Simulation summary

compound  space group  case  theory  remark  result
trigonal TaNbCN  P3m1, #156  -  PBEsol  -  density of electronic states g(E) within roughly 0.2 eV on either side of the Fermi level 0.484 states/eV per atom; average Fermi velocity 4.187 10⁵ m/s; modulus of rigidity (Hill average) 210.2 GPa; Young's modulus E in the Hill approximation 517.1 GPa; elastic stiffness coefficient c11 556.7 GPa; elastic stiffness coefficient c12 151.0 GPa
cubic ordered Si0.875Ge0.125  P-43m, #215  arsenic-for-germanium substitution, sublattice concentration 1/4  r2SCAN  -  a 5.469 Å; mean distance between the dopant and its 4 nearest neighbours 2.431 Å; lattice volume change on a per-atom basis -0.339 %
triclinic Cs3CoO3(O2)  P-1, #2  -  r2SCAN+U  -  volume 22.3 A^3/atom
hexagonal ordered InTe0.5Se0.5  P63mc, #186  cadmium-for-indium substitution (next to 1 In and 3 Se), sublattice concentration 1/16  rev-vdW-DF2  doubtful: the moment doesn't fit the electron count, so bands are partly filled on this k-mesh  total magnetization of the cell 0.530 μB; largest local spin magnetic moment μ_spin 0.027 μB